Computed values

[r2SCAN+rVV10] a-Ge–As–Te (29 at.% Ge, 34 at.% As and 37 at.% Te) (remark: a learned potential made the glass): density (d) = 5.199 g/cm3, Young's modulus of elasticity = 27.540 GPa, average coordination number = 2.947, average bond length = 2.581 angstrom, energy of formation ΔEf = 0.079 eV atom⁻¹
[r2SCAN+rVV10] NaCl-type InAs, non-spin-polarized: theoretical density = 6.96 g/cm3, atomisation energy per atom = 3.02 eV atom⁻¹, density of states at the Fermi level = 0.57 per eV per atom; vs expt.: InAs (F-43m): cohesive energy = 145 kcal/mol; InAs (zincblende, F-43m): density = 5.667 g/cm³
[r2SCAN+rVV10] amorphous Zr38Hf37Ti25 oxide (remark: a learned potential made the glass): density (d) = 6.658 g/cm3, Young's modulus of elasticity = 131.551 GPa, mean coordination of the cations = 6.290, average bond length = 2.079 angstrom, energy of formation ΔEf = -3.600 eV atom⁻¹
[r2SCAN+U] RhO(OH) [Pnma], non-spin-polarized: theoretical density = 6.51 g/cm3